Simulation summary

r2SCAN+rVV10 predicts that Mg$_{3}$Ga$_{2}$Se$_{6}$ (C2) has a net magnetic moment of 0.00 μB per formula unit.
r2SCAN+rVV10 gives GeTa2Te6 (C2/m) a net magnetic moment of 0.00 μB per formula unit.
r2SCAN meta-GGA predicts that YSc2CrO6 (Cmc21) (remark: another spin order may be lower) has a net magnetic moment of 3.0 μB per formula unit.
PBE+U predicts that Li$_{2}$Mn$_{3}$O$_{6}$ (P$\bar{1}$) has a net magnetic moment of 0.00 μB per formula unit.
r2SCAN+rVV10 gives L10 platinum manganese a net magnetic moment of 0.00 μB per formula unit.
r2SCAN meta-GGA predicts that CsCoFeO$_{4}$ (P6$_{3}$) has a net magnetic moment of 0.00 μB per formula unit.
DFT (PBEsol) gives iron monosilicide (P6/mmm) (remark: other calculations of this phase find no net moment) a net magnetic moment of 1.14 μB per formula unit.
r2SCAN meta-GGA gives Y$_{2}$NS (R3m) a net magnetic moment of 0.67 μB per formula unit.
r2SCAN meta-GGA gives β-PbO (Pbcm) a net magnetic moment of 0.00 μB per formula unit.
WC predicts that rutile vanadium dioxide (P4$_{2}$/mnm) has a net magnetic moment of 0.97 μB per formula unit.
r2SCAN meta-GGA gives Bi$_{4}$Se$_{5}$ (P2$_{1}$/m) a net magnetic moment of 0.00 μB per formula unit.
r2SCAN meta-GGA gives LiLa$_{2}$VO$_{6}$ (R$\bar{3}$) a net magnetic moment of 0.00 μB per formula unit.
r2SCAN meta-GGA predicts that gamma-TiCu (P4/nmm) has a net magnetic moment of 0.00 μB per formula unit.
r2SCAN meta-GGA gives Ir$_{4}$SnSb$_{3}$ (Pmm2) a net magnetic moment of 0.00 μB per formula unit.
r2SCAN meta-GGA predicts that antiperovskite La$_{3}$SnC has a net magnetic moment of 0.00 μB per formula unit.
DFT (PBEsol) gives Ni2SbTe (P-6m2) a net magnetic moment of 0.00 μB per formula unit.
r2SCAN meta-GGA gives LuYMgCd (F-43m) a net magnetic moment of 0.00 μB per formula unit.
DFT (PBE) gives Cr$_{4}$ReB$_{5}$ (Cmcm) a net magnetic moment of 0.00 μB per formula unit.
r2SCAN meta-GGA predicts that zinc ferrite (Imma) has a net magnetic moment of 0.00 μB per formula unit.
r2SCAN+rVV10 gives AgZn$_{2}$AlSe$_{4}$ (I$\bar{4}$2m) a net magnetic moment of 0.00 μB per formula unit.
HSEsol predicts that K$_{2}$Li$_{2}$TiS$_{4}$ (P4$_{2}$/mcm) has a net magnetic moment of 0.00 μB per formula unit.
DFT (PBE) gives As$_{2}$FeAlO$_{6}$ (R3m) (remark: another spin order may be lower) a net magnetic moment of 5.0 μB per formula unit.
r2SCAN+rVV10 predicts that yttrium oxyhydroxide (P6$_{3}$mc) has a net magnetic moment of 0.00 μB per formula unit.
DFT (PBE) gives V$_{12}$AsP$_{6}$ (P$\bar{6}$) a net magnetic moment of 0.00 μB per formula unit.